DFT results

At the r²SCAN level, 119Sn Mössbauer spectroscopy of Y4InSnC2 (space group P-6m2) shows a Sn isomer shift δ (vs. CaSnO3 or SnO2) of 2.29 mm/s, a QS(Sn) of 3.43 mm/s, a Sn-site Vzz of -41.3 ×10²¹ V/m² and an asymmetry parameter of the electric field gradient at Sn of 0.00. According to r²SCAN+rVV10, 119Sn Mössbauer spectroscopy of Cu2ZnSnTe3Se (space group Cm) has a Sn isomer shift δ (vs. CaSnO3 or SnO2) of 2.05 mm/s, a QS(Sn) of -0.23 mm/s, a Sn-site Vzz of 2.60 ×10²¹ V/m² and an asymmetry parameter of the electric field gradient at Sn of 0.65. According to r²SCAN, 119Sn Mössbauer spectroscopy of Ac2Sn2O7 (space group Fd-3m) has a Sn isomer shift δ (vs. CaSnO3 or SnO2) of 0.16 mm/s, a QS(Sn) of -0.28 mm/s, a Sn-site Vzz of 3.36 ×10²¹ V/m² and an asymmetry parameter of the electric field gradient at Sn of 0.00. At the r²SCAN level, the 119Sn Mössbauer spectrum of Sr2Ga5Sn (space group Cmcm) shows a Sn isomer shift δ (vs. CaSnO3 or SnO2) of 1.89 mm/s, a QS(Sn) of 1.02 mm/s, a Sn-site Vzz of -12.1 ×10²¹ V/m² and an asymmetry parameter of the electric field gradient at Sn of 0.28. At the r²SCAN+rVV10 level, 119Sn Mössbauer spectroscopy of Sr2ZnSnN (space group P21/m) shows a Sn isomer shift δ (vs. CaSnO3 or SnO2) of 2.06 mm/s, a QS(Sn) of -2.41 mm/s, a Sn-site Vzz of 28.8 ×10²¹ V/m² and an asymmetry parameter of the electric field gradient at Sn of 0.25. According to r²SCAN+rVV10, 119Sn Mössbauer spectroscopy of LiSn2IBr4 (space group C2/m) has a Sn isomer shift δ (vs. CaSnO3 or SnO2) of 4.09 mm/s, a QS(Sn) of -0.54 mm/s, a Sn-site Vzz of 6.37 ×10²¹ V/m² and an asymmetry parameter of the electric field gradient at Sn of 0.44. At the r²SCAN level, 119Sn Mössbauer spectroscopy of SrAg5Sn2 (space group Immm) shows a Sn isomer shift δ (vs. CaSnO3 or SnO2) of 1.96 mm/s, a QS(Sn) of 0.65 mm/s, a Sn-site Vzz of -7.58 ×10²¹ V/m² and an asymmetry parameter of the electric field gradient at Sn of 0.42. At the r²SCAN level, the 119Sn Mössbauer spectrum of La6IrSn2 (space group P-62m) shows a Sn isomer shift δ (vs. CaSnO3 or SnO2) of 1.88 mm/s. At the r²SCAN level, the 119Sn Mössbauer spectrum of Lu2Au2Sn (space group P42/mnm) shows a Sn isomer shift δ (vs. CaSnO3 or SnO2) of 1.93 mm/s, a QS(Sn) of -0.34 mm/s, a Sn-site Vzz of 4.11 ×10²¹ V/m² and an asymmetry parameter of the electric field gradient at Sn of 0.00. According to r²SCAN, 119Sn Mössbauer spectroscopy of Pt9Sn2Ge (space group P4/mmm) has a Sn isomer shift δ (vs. CaSnO3 or SnO2) of 1.40 mm/s, a QS(Sn) of -0.06 mm/s, a Sn-site Vzz of 0.78 ×10²¹ V/m² and an asymmetry parameter of the electric field gradient at Sn of 0.00. At the r²SCAN+rVV10 level, 119Sn Mössbauer spectroscopy of Ca4SnSe5 (space group C2/m) shows a Sn isomer shift δ (vs. CaSnO3 or SnO2) of 4.03 mm/s, a QS(Sn) of -0.04 mm/s, a Sn-site Vzz of 0.50 ×10²¹ V/m² and an asymmetry parameter of the electric field gradient at Sn of 0.49.